DFT results

Compound & Symmetry & Method & Volume in the random-phase approximation [Å³/atom] \\
\hline
U4Co3Ni & P-4m2 & the RPA on the volume (on r²SCAN's orbitals) & 14.78 \\
Ni9SiSb2 & P4/mmm & the RPA on the volume (on r²SCAN's orbitals) & 12.22 \\